Rh₅Ta (Cmmm) was studied in MACE-MPA-0 (machine-learned potential), where its unit cell volume (Z = 2) equals 175.8 Å³ and its volume per atom equals 14.65 Å³.
Within WC, Ag₄Pd₃ (Immm) is found to have a unit cell volume of 220.9 Å³, a number of formula units Z of 2 and a volume per atom of 15.78 Å³.
VMnP₂Br₂ (Pm) was studied in SevenNet-0 (machine-learned potential), where its unit cell volume equals 116.3 Å³ and its number of formula units Z equals 1.
In₂SbAs (P3m1) was studied in DFT (PBE), where its unit cell volume equals 264.1 Å³ and its number of formula units Z equals 2.